DFT results

SnCuTi (I4/mmm, no. 139)
functional: DFT (r2SCAN)
unscreened intraband plasma energy: 3.36 eV
minimum Drude plasma frequency over polarization directions: 2.63 eV
lowest plasmon excitation energy: 15.57 eV
plasmonic figure of merit −ε′/ε″ at 633 nm: 0.03
fraction of incident sunlight absorbed by an opaque specimen: 48 %
luminous transmittance of a 10 nm thick film: 29 %

RuLa2Se (P4mm, no. 99)
functional: r²SCAN+rVV10
unscreened intraband plasma energy: 2.11 eV
minimum Drude plasma frequency over polarization directions: 1.83 eV
lowest plasmon excitation energy: 10.65 eV
plasmonic figure of merit −ε′/ε″ at 633 nm: 0.07
fraction of incident sunlight absorbed by an opaque specimen: 54 %
luminous transmittance of a 10 nm thick film: 45 %

Pd6Ba2SiAs (R-3m, no. 166)
functional: DFT (r2SCAN)
unscreened intraband plasma energy: 2.98 eV
minimum Drude plasma frequency over polarization directions: 2.49 eV
lowest plasmon excitation energy: 10.59 eV
fraction of incident sunlight absorbed by an opaque specimen: 51 %
luminous transmittance of a 10 nm thick film: 29 %
width of the photon-energy range with hyperbolic dispersion: 0.00 eV

TiInSe2 (R3m, no. 160)
functional: DFT (r2SCAN)
unscreened intraband plasma energy: 3.38 eV
minimum Drude plasma frequency over polarization directions: 1.61 eV
lowest plasmon excitation energy: 7.42 eV
fraction of incident sunlight absorbed by an opaque specimen: 53 %
luminous transmittance of a 10 nm thick film: 49 %
width of the photon-energy range with hyperbolic dispersion: 0.00 eV

ScZrCu (Fmmm)
functional: DFT (r2SCAN)
unscreened intraband plasma energy: 2.64 eV
minimum Drude plasma frequency over polarization directions: 2.32 eV
lowest plasmon excitation energy: 14.04 eV
plasmonic figure of merit −ε′/ε″ at 633 nm: 0.64
fraction of incident sunlight absorbed by an opaque specimen: 35 %
luminous transmittance of a 10 nm thick film: 25 %

IrPdTe4 (P2/m, no. 10)
functional: r²SCAN+rVV10
unscreened intraband plasma energy: 4.10 eV
minimum Drude plasma frequency over polarization directions: 3.24 eV
lowest plasmon excitation energy: 18.95 eV
plasmonic figure of merit −ε′/ε″ at 633 nm: 0.11
fraction of incident sunlight absorbed by an opaque specimen: 41 %
luminous transmittance of a 10 nm thick film: 22 %

ordered Ag2Te0.5Se2.5 (I4/m, no. 87)
functional: DFT (r2SCAN)
unscreened intraband plasma energy: 4.02 eV
minimum Drude plasma frequency over polarization directions: 3.47 eV
lowest plasmon excitation energy: 16.38 eV
fraction of incident sunlight absorbed by an opaque specimen: 40 %
luminous transmittance of a 10 nm thick film: 24 %
width of the photon-energy range with hyperbolic dispersion: 0.27 eV

Ta2Nb4W (P-1)
functional: DFT (r2SCAN)
unscreened intraband plasma energy: 6.98 eV
minimum Drude plasma frequency over polarization directions: 6.81 eV
lowest plasmon excitation energy: 14.03 eV
plasmonic figure of merit −ε′/ε″ at 633 nm: 0.10
fraction of incident sunlight absorbed by an opaque specimen: 32 %
luminous transmittance of a 10 nm thick film: 24 %

Hf3Pd4In (P4/mmm)
functional: DFT (r2SCAN)
unscreened intraband plasma energy: 4.54 eV
minimum Drude plasma frequency over polarization directions: 4.20 eV
lowest plasmon excitation energy: 12.22 eV
plasmonic figure of merit −ε′/ε″ at 633 nm: 0.31
fraction of incident sunlight absorbed by an opaque specimen: 44 %
luminous transmittance of a 10 nm thick film: 44 %

Zn4MgCa (F-43m, no. 216)
functional: DFT (r2SCAN)
unscreened intraband plasma energy: 6.23 eV
lowest plasmon excitation energy: 11.42 eV
plasmonic figure of merit −ε′/ε″ at 633 nm: 0.47
fraction of incident sunlight absorbed by an opaque specimen: 24 %
luminous transmittance of a 10 nm thick film: 14 %
mean imaginary part of the interband dielectric function from 800 to 2500 nm: 48

Au4Pd3Mg (C222, no. 21)
functional: DFT (r2SCAN)
unscreened intraband plasma energy: 5.60 eV
minimum Drude plasma frequency over polarization directions: 5.47 eV
plasmonic figure of merit −ε′/ε″ at 633 nm: 0.45
fraction of incident sunlight absorbed by an opaque specimen: 34 %
luminous transmittance of a 10 nm thick film: 29 %
width of the photon-energy range with hyperbolic dispersion: 0.00 eV

TiPdAuAl (F-43m)
functional: DFT (r2SCAN)
unscreened intraband plasma energy: 4.49 eV
lowest plasmon excitation energy: 13.07 eV
fraction of incident sunlight absorbed by an opaque specimen: 48 %
luminous transmittance of a 10 nm thick film: 33 %
mean imaginary part of the interband dielectric function from 800 to 2500 nm: 27

InZr (P4/mmm, no. 123)
functional: DFT (r2SCAN)
unscreened intraband plasma energy: 5.05 eV
minimum Drude plasma frequency over polarization directions: 4.11 eV
lowest plasmon excitation energy: 14.33 eV
fraction of incident sunlight absorbed by an opaque specimen: 48 %
luminous transmittance of a 10 nm thick film: 30 %
width of the photon-energy range with hyperbolic dispersion: 0.00 eV

Ca2Co3Ir2B4 (Fmmm)
functional: DFT (r2SCAN)
unscreened intraband plasma energy: 2.95 eV
minimum Drude plasma frequency over polarization directions: 2.63 eV
lowest plasmon excitation energy: 17.64 eV
fraction of incident sunlight absorbed by an opaque specimen: 47 %
luminous transmittance of a 10 nm thick film: 27 %
width of the photon-energy range with hyperbolic dispersion: 0.00 eV

Ti3Co2Au (P4/mmm)
functional: DFT (r2SCAN)
unscreened intraband plasma energy: 4.15 eV
minimum Drude plasma frequency over polarization directions: 3.37 eV
lowest plasmon excitation energy: 14.05 eV
fraction of incident sunlight absorbed by an opaque specimen: 44 %
luminous transmittance of a 10 nm thick film: 29 %
width of the photon-energy range with hyperbolic dispersion: 0.00 eV

La4CaTe5 (I4/mmm, no. 139)
functional: r²SCAN+rVV10
unscreened intraband plasma energy: 3.95 eV
minimum Drude plasma frequency over polarization directions: 2.80 eV
lowest plasmon excitation energy: 10.40 eV
fraction of incident sunlight absorbed by an opaque specimen: 57 %
luminous transmittance of a 10 nm thick film: 75 %
width of the photon-energy range with hyperbolic dispersion: 0.00 eV

Tl4Br3F2 (C2/m)
functional: r²SCAN+rVV10
unscreened intraband plasma energy: 1.71 eV
minimum Drude plasma frequency over polarization directions: 0.63 eV
lowest plasmon excitation energy: 9.95 eV
fraction of incident sunlight absorbed by an opaque specimen: 79 %
luminous transmittance of a 10 nm thick film: 84 %
width of the photon-energy range with hyperbolic dispersion: 0.27 eV

C11b PdTi2
functional: DFT (r2SCAN)
unscreened intraband plasma energy: 4.59 eV
minimum Drude plasma frequency over polarization directions: 3.98 eV
lowest plasmon excitation energy: 11.07 eV
plasmonic figure of merit −ε′/ε″ at 633 nm: 0.20
fraction of incident sunlight absorbed by an opaque specimen: 39 %
luminous transmittance of a 10 nm thick film: 19 %

Cu2Bi2SrO4Te2 (I4/mmm, no. 139)
functional: r²SCAN+rVV10
unscreened intraband plasma energy: 2.74 eV
minimum Drude plasma frequency over polarization directions: 0.84 eV
lowest plasmon excitation energy: 1.74 eV
transparency window width above the plasmon energy: 0.00 eV
fraction of incident sunlight absorbed by an opaque specimen: 67 %
luminous transmittance of a 10 nm thick film: 89 %

Ga3Y8Se4S (R-3m, no. 166)
functional: DFT (r2SCAN)
unscreened intraband plasma energy: 2.17 eV
minimum Drude plasma frequency over polarization directions: 2.02 eV
lowest plasmon excitation energy: 15.73 eV
fraction of incident sunlight absorbed by an opaque specimen: 56 %
luminous transmittance of a 10 nm thick film: 46 %
width of the photon-energy range with hyperbolic dispersion: 0.00 eV

Ga2Zn3Sr3 (Cmcm, no. 63)
functional: DFT (r2SCAN)
unscreened intraband plasma energy: 3.02 eV
minimum Drude plasma frequency over polarization directions: 2.03 eV
lowest plasmon excitation energy: 11.28 eV
plasmonic figure of merit −ε′/ε″ at 633 nm: 0.19
fraction of incident sunlight absorbed by an opaque specimen: 41 %
luminous transmittance of a 10 nm thick film: 28 %

Cu8BaAs4 (I4/m, no. 87)
functional: DFT (r2SCAN)
unscreened intraband plasma energy: 3.29 eV
minimum Drude plasma frequency over polarization directions: 2.47 eV
fraction of incident sunlight absorbed by an opaque specimen: 53 %
luminous transmittance of a 10 nm thick film: 29 %
mean imaginary part of the interband dielectric function from 800 to 2500 nm: 14

ruthenium (Ru) (P63/mmc, no. 194)
functional: DFT (r2SCAN)
unscreened intraband plasma energy: 8.53 eV
minimum Drude plasma frequency over polarization directions: 7.98 eV
lowest plasmon excitation energy: 10.55 eV
plasmonic figure of merit −ε′/ε″ at 633 nm: 0.48
fraction of incident sunlight absorbed by an opaque specimen: 23 %
luminous transmittance of a 10 nm thick film: 6 %

CuPd9Nb2 (P4/mmm, no. 123)
functional: DFT (r2SCAN)
unscreened intraband plasma energy: 2.94 eV
minimum Drude plasma frequency over polarization directions: 2.10 eV
lowest plasmon excitation energy: 8.85 eV
plasmonic figure of merit −ε′/ε″ at 633 nm: 0.03
fraction of incident sunlight absorbed by an opaque specimen: 37 %
luminous transmittance of a 10 nm thick film: 12 %

YIn2 (I41/amd)
functional: DFT (r2SCAN)
unscreened intraband plasma energy: 3.38 eV
minimum Drude plasma frequency over polarization directions: 2.36 eV
lowest plasmon excitation energy: 12.28 eV
plasmonic figure of merit −ε′/ε″ at 633 nm: 0.37
fraction of incident sunlight absorbed by an opaque specimen: 35 %
luminous transmittance of a 10 nm thick film: 20 %

ordered Ba0.5Sr0.5IrN (P-4m2, no. 115)
functional: DFT (r2SCAN)
unscreened intraband plasma energy: 5.31 eV
minimum Drude plasma frequency over polarization directions: 1.69 eV
plasmonic figure of merit −ε′/ε″ at 633 nm: 0.52
fraction of incident sunlight absorbed by an opaque specimen: 44 %
width of the photon-energy range with hyperbolic dispersion: 0.57 eV

Ga2Au3Cu4 (C2/m, no. 12)
functional: DFT (r2SCAN)
unscreened intraband plasma energy: 6.84 eV
minimum Drude plasma frequency over polarization directions: 6.31 eV
lowest plasmon excitation energy: 11.80 eV
plasmonic figure of merit −ε′/ε″ at 633 nm: 1.1
fraction of incident sunlight absorbed by an opaque specimen: 25 %
luminous transmittance of a 10 nm thick film: 31 %

Ba2CaAsO6 (Fm-3m)
functional: DFT (r2SCAN)
unscreened intraband plasma energy: 1.61 eV
lowest plasmon excitation energy: 1.14 eV
transparency window width above the plasmon energy: 0.00 eV
fraction of incident sunlight absorbed by an opaque specimen: 87 %
luminous transmittance of a 10 nm thick film: 96 %
mean imaginary part of the interband dielectric function from 800 to 2500 nm: 2.7

CaCePt4 (F-43m)
functional: DFT (r2SCAN)
unscreened intraband plasma energy: 3.62 eV
fraction of incident sunlight absorbed by an opaque specimen: 40 %
luminous transmittance of a 10 nm thick film: 24 %
mean imaginary part of the interband dielectric function from 800 to 2500 nm: 40

Rh2Hf (Cmmm, no. 65)
functional: DFT (r2SCAN)
unscreened intraband plasma energy: 4.70 eV
minimum Drude plasma frequency over polarization directions: 3.50 eV
lowest plasmon excitation energy: 10.47 eV
fraction of incident sunlight absorbed by an opaque specimen: 42 %
luminous transmittance of a 10 nm thick film: 20 %
width of the photon-energy range with hyperbolic dispersion: 0.00 eV

YbAuAl (Pnma)
functional: DFT (r2SCAN)
unscreened intraband plasma energy: 3.18 eV
minimum Drude plasma frequency over polarization directions: 2.70 eV
lowest plasmon excitation energy: 14.03 eV
plasmonic figure of merit −ε′/ε″ at 633 nm: 0.30
fraction of incident sunlight absorbed by an opaque specimen: 37 %
luminous transmittance of a 10 nm thick film: 29 %

AuPt2Ca3 (Cmmm, no. 65)
functional: DFT (r2SCAN)
unscreened intraband plasma energy: 5.13 eV
minimum Drude plasma frequency over polarization directions: 4.92 eV
lowest plasmon excitation energy: 10.99 eV
plasmonic figure of merit −ε′/ε″ at 633 nm: 0.99
fraction of incident sunlight absorbed by an opaque specimen: 35 %
luminous transmittance of a 10 nm thick film: 33 %